Calculated properties

We ran DFT (r2SCAN) on Sc2FeRh5 (Pbam) and found that its PDOS(E_F) of scandium 3d orbitals per eV per atom of Sc is 0.33, its PDOS(E_F) of iron 3d orbitals per eV per atom of Fe is 0.41 and its PDOS(E_F) of rhodium 4d orbitals per eV per atom of Rh is 0.73.

When Hf8ON2 (C2/m) is calculated with DFT (r2SCAN), the formation energy is -1.26 eV per atom.

When TaO2 (Pbca) is calculated with DFT (r2SCAN), the average frequency weighted by the Ta partial VDOS is 171 cm^-1 and the average frequency weighted by the O partial VDOS is 457 cm^-1.

We ran WC on MnP-type platinum monogermanide and found that its density of states within about 0.2 eV of the Fermi energy is 0.254 states/eV per atom.

We ran DFT (r2SCAN) on CsN₃S₂O₄ (P2₁/c, monoclinic) and found that its electric field gradient V_zz at Cs is -3.21 ×10²¹ V/m², its Cs quadrupolar asymmetry parameter η_Q is 0.80, its magnitude of e²qQ/h at the Cs site is 0.266 MHz and its Cs NQR frequency ν_NQR (highest line) is 0.053 MHz.

When CuHg₂AlTe₄ (I4̄2m, tetragonal) is calculated with DFT (r2SCAN), the mean atomic volume is 31.1 Å³ per atom.

We ran SevenNet-l3i5 (machine-learned potential) on Ru₄NiAl₅ (C2/m, monoclinic) and found that its formation energy is -0.72 eV per atom.

When a (112̄)-oriented Y₆As₃PSe₂ surface (C2/m, monoclinic) (top layer Y₆As₃PSe₂, then Y₆As₃PSe₂) is calculated with DFT (r2SCAN), the surface energy per unit area is 0.70 J m⁻².

We ran DFT (r2SCAN) on BaSr2LaIn4 (R-3m) and found that its mean net atomic charge of Ba from Bader analysis is 1.07 e, its mean net atomic charge of Sr from Bader analysis is 1.29 e, its mean net atomic charge of La from Bader analysis is 1.25 e and its mean net atomic charge of In from Bader analysis is -1.23 e.

We ran DFT (r2SCAN) on RbAlO2 (Fd-3m) and found that its Pugh's ratio B/G is 2.15, its v_l is 6.63 km/s, its speed of sound (transverse waves) is 3.55 km/s, its Debye-averaged speed of sound is 3.97 km/s, its Debye characteristic temperature is 467 K and its κ_min is 1.2 W/m-K.

When ZnSi₃P₂ (I4̄, tetragonal) is calculated with LAK, the calculated lowest direct bandgap is 1.68 eV.

Measurements on CdSnAs2 (I-42d) find a Young's modulus of 75 GPa. We ran PBE0 on chalcopyrite cadmium tin arsenide and found that its shear modulus (isotropic average) is 27.7 GPa, its Young's modulus of a randomly oriented polycrystal is 71.4 GPa, its effective isotropic Poisson ratio is 0.288, its C11 is 80.7 GPa, its C12 is 43.5 GPa and its C13 is 44.4 GPa.